First-principles data

When N on Se's site in Mg5Se4S (Immm) (site 4j at 0.5 0 0.3, in the growth that favours it most) is calculated with r2SCAN with HSE06 band edges (remark: further charges may be stable), the defect formation energy ΔH_D,q (q = +1, E_F = E_V) is 3.11 eV, the defect formation energy ΔH_D,q (q = 0, E_F = E_V) is 2.38 eV and the defect formation energy ΔH_D,q (q = -1, E_F = E_V) is 2.56 eV. When Be on B's site in NdGa3(BO3)4 (R32) (site 9e at 0.44 0 0.5, in the growth that favours it most) is calculated with r2SCAN with HSE06 band edges (remark: further charges may be stable), the defect formation energy ΔH_D,q (q = 0, E_F = E_V) is 2.46 eV and the defect formation energy ΔH_D,q (q = -1, E_F = E_V) is 3.84 eV. We ran r2SCAN+rVV10 with HSE06 band edges on a fluorine-for-tellurium substitution in ordered AgIn0.5Al0.5Te2 (I-4, tetragonal) (at the defect's most favorable μ limit) (remark: further charges may be stable) and found that its defect formation energy ΔH_D,q (q = +1, E_F = E_V) is 1.60 eV, its defect formation energy ΔH_D,q (q = 0, E_F = E_V) is 2.36 eV and its defect formation energy ΔH_D,q (q = -1, E_F = E_V) is 2.95 eV. We ran r2SCAN with HSE06 band edges on a platinum vacancy in BaPt2S3 (P41212, tetragonal) (at the defect's most favorable μ limit) and found that its defect formation energy ΔH_D,q (q = -2, E_F = E_V) is 3.03 eV.